Computed values

RPBE run on (010) orthorhombic LaCoAl₂ surface in Cmcm finished: adsorption energy of whole N2 in RPBE = -0.76 eV